{"formula": "Ga₃MgSr₃", "sg": "Cmcm, #63", "xc": "r²SCAN", "net magnetization [T]": 0.004, "spin polarization at the Fermi level [%]": -25}
{"formula": "C₁₄H₁₂Co₃N₂O₁₂", "sg": "P1̄, #2", "xc": "r2SCAN+rVV10", "net magnetization [T]": 0.089}
{"formula": "Ga₂NiRh₄Zn", "sg": "P4/mmm, #123", "xc": "r²SCAN", "net magnetization [T]": 0.25, "spin polarization at the Fermi level [%]": -43}
{"formula": "AsC₂SnV₄", "sg": "P6̄m2, #187", "xc": "r²SCAN", "net magnetization [T]": 0.12, "spin polarization at the Fermi level [%]": 10}
{"formula": "Ge₂NbSc₂Ti", "sg": "P4̄m2, #115", "xc": "r²SCAN", "net magnetization [T]": 0.053, "spin polarization at the Fermi level [%]": 33}
{"formula": "CsNaMnS3", "sg": "Cmcm", "xc": "r2SCAN+rVV10", "net magnetization [T]": 0.23, "spin polarization at the Fermi level [%]": 100}
{"formula": "CoIrZn", "sg": "I4mm, #107", "xc": "r²SCAN", "net magnetization [T]": 0.72, "spin polarization at the Fermi level [%]": -12}
{"formula": "AgO₆PdPt₂", "sg": "Cmmm, #65", "xc": "r²SCAN", "net magnetization [T]": 0.077, "spin polarization at the Fermi level [%]": -30}